DFT results

| Crystal | Space group | Method | Remark | Result |
|---|---|---|---|---|
| Sn4S6SeTe | P3m1 | rev-vdW-DF2 | - | unit cell volume 293.4 Å³; number of formula units Z 1 |
| Cs2HfBr5I | I4mm | GGA-PBEsol | - | unit cell volume 656.1 Å³; number of formula units Z 2; volume per atom 36.45 Å³ |
| CdB2GeO6 | R-3 | GGA-PBEsol | - | unit cell volume (hexagonal axes) 290.9 Å³; number of formula units Z 3 |
| Co2Cu3Al4 | Pmmm | GGA-PBEsol | - | unit cell volume (9 atoms) 131.6 Å³ |
| ordered KCl0.8Br0.2 | R-3m | GGA-PBE | - | unit cell volume (hexagonal axes, 30 atoms) 1005 Å³ |
| Sr3CaHfO6 | R-3c | r²SCAN | - | unit cell volume (hexagonal axes, 66 atoms) 1001 Å³ |
| TaGe | F-43m | GGA-PBEsol | - | unit cell volume (8 atoms) 193.0 Å³; volume per atom 24.13 Å³ |
| VWB4 | Pmmm | GGA-PBEsol | - | unit cell volume 49.22 Å³; number of formula units Z 1 |
| Rb2ZrBr4F2 | C2/m | r2SCAN+rVV10 | - | unit cell volume (Z = 2) 528.5 Å³ |
| MgHfH3 | Cmcm | GGA-PBEsol | - | unit cell volume (Z = 4) 201.2 Å³ |
| C40 tantalum disilicide | - | LAK | - | unit cell volume (9 atoms) 131.3 Å³; volume per atom 14.59 Å³ |
| Mg2BeB2C3 | Amm2 | r2SCAN+rVV10 | - | unit cell volume 151.0 Å³; number of atoms in the cell 16 |
| tungsten(VI) oxide (WO3) | P21/c | r2SCAN+SOC | - | unit cell volume (16 atoms) 212.0 Å³ |
| Nb3Mo2 | I4/mmm | HSE12+SOC | - | unit cell volume 166.7 Å³; number of atoms in the cell 10 |
| HfTiGeSi3 | C2 | GGA-PBEsol | - | unit cell volume (12 atoms) 182.5 Å³ |
| ZrTiZn4 | F-43m | r²SCAN | - | unit cell volume 376.6 Å³; number of atoms in the cell 24 |
| Zn4SbP3Cl4 | Cm | r2SCAN+D3(BJ) | - | unit cell volume 551.2 Å³; number of atoms in the cell 24 |
| Sr4Ga3Ge | Pmm2 | SevenNet-0 (machine-learned potential) | - | unit cell volume (8 atoms) 247.2 Å³ |
| Sc2InGaY2N6 | C2 | PET-MAD-S 1.6+D3(BJ) (machine-learned potential) | - | unit cell volume 592.4 Å³; number of formula units Z 4; volume per atom 12.34 Å³ |
| NaCl-type lithium iodide | - | GGA-PBE | - | unit cell volume 218.2 Å³; number of atoms in the cell 8 |
| zircon-type hafnium silicate | - | r²SCAN | - | unit cell volume 258.7 Å³; number of formula units Z 4; volume per atom 10.78 Å³ |
| RbK2Br3 | P1 | r²SCAN | - | unit cell volume (12 atoms) 456.8 Å³; volume per atom 38.07 Å³ |
| La6Al2O | Fm-3m | SevenNet-0 (machine-learned potential) | - | unit cell volume 1019 Å³; number of atoms in the cell 36 |
| PbSn4Te5 | I4/mmm | r²SCAN | - | unit cell volume 658.0 Å³; number of formula units Z 2; volume per atom 32.90 Å³ |
| Ga2B4As3Sb3 | P3m1 | PET-OMat-S (machine-learned potential) | - | unit cell volume (12 atoms) 231.8 Å³ |
| SrRuIrO6 | P312 | r²SCAN | doubtful | unit cell volume (9 atoms) 125.0 Å³ |
| TiPdSi | P-6m2 | r²SCAN | - | unit cell volume 43.92 Å³; number of formula units Z 1; volume per atom 14.64 Å³ |
| CsZr2N3 | I4/mmm | r²SCAN | - | unit cell volume 198.4 Å³; number of atoms in the cell 12 |
| LaFeNi4 | P-6m2 | CHGNet 0.3.0 (machine-learned potential) | - | unit cell volume (6 atoms) 87.23 Å³ |
| lithium aluminum disulfide (LiAlS2) | I-42d | MS0 | - | unit cell volume (Z = 4) 313.3 Å³ |
| HgSc2SeTe3 | P1 | PET-OMat-S (machine-learned potential) | - | unit cell volume 253.6 Å³; number of atoms in the cell 7; volume per atom 36.23 Å³ |
| InAuSb | F-43m | OFR2 | - | unit cell volume 296.8 Å³; number of formula units Z 4 |